Calculations on Cs1 O2 Sb1 (space group C2/c) with r2SCAN yield an electron–LO-phonon coupling constant αe of 3.78, a conduction-band polaron binding energy of 139 meV and a mean polar LO phonon energy of 35 meV.
With r²SCAN+rVV10 and r²SCAN, we obtain for RhSeF (space group P3m1) an electron–LO-phonon coupling constant αe of 0.867, a conduction-band polaron binding energy of 31 meV, a m*_pol (electron) of 1.3 m_e, a hole Fröhlich coupling constant of 0.773, a polaron binding energy Ep (holes) of 28 meV and a hole polaron effective mass of 1.0 m_e.
With r2SCAN, we obtain for Na2ZnSiO4 (space group Pna21) an electron–LO-phonon coupling constant αe of 2.77, a conduction-band polaron binding energy of 148 meV, a m*_pol (electron) of 0.77 m_e and a mean polar LO phonon energy of 51 meV.
Calculations on ordered AgGa0.5Al0.5S2 (space group I-4) with r2SCAN yield an electron–LO-phonon coupling constant αe of 0.477, a conduction-band polaron binding energy of 19 meV, a m*_pol (electron) of 0.24 m_e, a hole Fröhlich coupling constant of 1.10, a polaron binding energy Ep (holes) of 45 meV and a mean polar LO phonon energy of 41 meV.
Calculations on sillimanite (Al2SiO5) with r2SCAN yield an electron–LO-phonon coupling constant αe of 1.80, a conduction-band polaron binding energy of 172 meV, a m*_pol (electron) of 0.61 m_e and a mean polar LO phonon energy of 94 meV.
Calculations on ordered In0.25Ga0.75N (space group Cm) with r2SCAN yield an electron–LO-phonon coupling constant αe of 0.359, a conduction-band polaron binding energy of 30 meV, a m*_pol (electron) of 0.15 m_e, a hole Fröhlich coupling constant of 1.05, a polaron binding energy Ep (holes) of 89 meV and a mean polar LO phonon energy of 84 meV.
Calculations on Br1 Ca2 H3 (space group P-3m1) with r2SCAN yield an electron–LO-phonon coupling constant αe of 1.81, a conduction-band polaron binding energy of 148 meV, a m*_pol (electron) of 1.0 m_e, a hole Fröhlich coupling constant of 1.25, a polaron binding energy Ep (holes) of 98 meV and a hole polaron effective mass of 0.37 m_e.
With r2SCAN, we obtain for SrCrO4 (strontium chromate) (space group I4_1/a) an electron–LO-phonon coupling constant αe of 5.68, a hole Fröhlich coupling constant of 6.58 and a mean polar LO phonon energy of 40 meV.
Calculations on Sm1 Te2 Tl1 (space group R-3m) with r²SCAN+rVV10 and r²SCAN yield an electron–LO-phonon coupling constant αe of 1.63, a conduction-band polaron binding energy of 26 meV, a m*_pol (electron) of 0.87 m_e, a hole Fröhlich coupling constant of 0.813, a polaron binding energy Ep (holes) of 13 meV and a hole polaron effective mass of 0.23 m_e.
Calculations on Y2S3 (yttrium sulfide) (space group Pnma) with r2SCAN yield an electron–LO-phonon coupling constant αe of 1.05, a conduction-band polaron binding energy of 42 meV, a m*_pol (electron) of 0.57 m_e, a hole Fröhlich coupling constant of 1.30, a polaron binding energy Ep (holes) of 52 meV and a hole polaron effective mass of 0.86 m_e.
With r²SCAN+rVV10 and r²SCAN, we obtain for C12H20 (space group P-1) an electron–LO-phonon coupling constant αe of 0.094, a conduction-band polaron binding energy of 8.0 meV, a m*_pol (electron) of 0.86 m_e, a hole Fröhlich coupling constant of 0.187 and a mean polar LO phonon energy of 90 meV.
With r²SCAN+rVV10 and r²SCAN, we obtain for α-V2O5 (space group Pmmn) an electron–LO-phonon coupling constant αe of 2.79, a conduction-band polaron binding energy of 254 meV, a hole Fröhlich coupling constant of 3.10, a polaron binding energy Ep (holes) of 292 meV and a mean polar LO phonon energy of 88 meV.